r2SCAN meta-GGA gives Co8Ni (space group I4/mmm) a saturation magnetization of 1.87 T and a Fermi-level spin polarization of -63 %.
r2SCAN meta-GGA predicts that Nb$_3$VSe$_6$ (space group P6$_3$22) has a saturation magnetization of 0.12 T and a Fermi-level spin polarization of 66 %.
r2SCAN+U+rVV10 gives Cr(HSeO3)(SeO3)·2H2O (space group Pc) a saturation magnetization of 0.21 T.
r2SCAN meta-GGA gives Ni$_2$Pt (space group Cmcm) a saturation magnetization of 0.63 T and a Fermi-level spin polarization of -77 %.
r2SCAN meta-GGA gives Ba2ZrRuO6 (space group Fm-3m) a saturation magnetization of 0.17 T and a Fermi-level spin polarization of -100 %.
r2SCAN+rVV10 predicts that Na$_2$PuBr$_2$Cl$_4$ (space group C2/m) has a saturation magnetization of 0.18 T.
r2SCAN+rVV10 gives CsCeS$_2$ (space group R$\bar{3}$m) a saturation magnetization of 0.092 T.
r2SCAN meta-GGA gives FeCo2Ni (space group P4/mmm) a saturation magnetization of 1.88 T and a Fermi-level spin polarization of -64 %.